DFT results

orthorhombic LaYTe3 (Cmcm), at 600 K by r2SCAN+rVV10 => lattice thermal conductivity κ_L of an individual 100 nm crystallite along the a axis 0.82 W/mK, lattice contribution to the thermal conductivity along b within one grain of size 100 nm 0.45 W/mK, c-axis κ_ph within one 100 nm crystallite 0.65 W/mK
NaCaAlF6·H2O (P21/c) by r2SCAN => band gap pressure coefficient 65.9 meV/GPa, calculated bandgap volume deformation potential α_V -4.64 eV, calculated V(∂E_g^dir/∂V) -4.64 eV, modulus of hydrostatic compression 70.4 GPa
Im-3m Fe(111) on Fm-3m Rb2SnCl6(111) by r2SCAN+rVV10 => shortest interatomic distance across the interface 2.39 Å, dipole-induced potential shift at the interface 0.245 eV
tetragonal Ca2GeB2O7 (P-42_1m), (1 0 0) surface plane, top layer O, then Ca, from the bulk band edges by HSE06 => CBM depth below vacuum 0.87 eV